Task: estimate the PBEsol result for Na2CN2 (C2/m).
Answer: unit cell volume (10 atoms) 128.5 Å³ and volume per atom 12.85 Å³

Q: What does rSCAN give for alpha-Sn (Fd-3m)?
A: The unit cell volume is 283.9 Å³ and the number of atoms in the cell is 8.